Computed values

Task: estimate the r²SCAN+rVV10 and r²SCAN result for InScSe3Zn (Cmcm).
Answer: strongest infrared line 169 cm-1, strongest infrared line's intensity 730 km/mol, total infrared intensity 2242 km/mol and highest polar longitudinal frequency 285 cm-1

Q: What does r²SCAN give for N in an interstitial position (N_i) in GdO2Sc (R-3m)?
A: The volume that one added N atom takes up is 2.5 Å³ and the change of the cell's net moment with one N atom added is 0.26 μB.